DFT results

With r²SCAN, we obtain for Y2RuGa [No. 123] a bulk modulus of 89 GPa.

With rev-vdW-DF2, we obtain for Pt5Zn3 [No. 55] a density of states within about 0.4 eV of the Fermi level of 0.542 states/eV per atom.

With r²SCAN, we obtain for Ba2LaTaO6 [No. 148] a field gradient Vzz (Ba) of 5.83 ×10²¹ V/m², a field gradient's asymmetry (Ba) of 0.00, a quadrupole coupling size (Ba) of 33.3 MHz, a highest NQR line (Ba) of 16.6 MHz, a field gradient Vzz (La) of 6.87 ×10²¹ V/m² and a field gradient's asymmetry (La) of 0.00.

Calculations on C38H38O2 [No. 2] with r2SCAN+rVV10 yield a field gradient Vzz (O) of 17.1 ×10²¹ V/m², a field gradient's asymmetry (O) of 0.66, a quadrupole coupling size (O) of 10.6 MHz and a highest NQR line (O) of 2.96 MHz.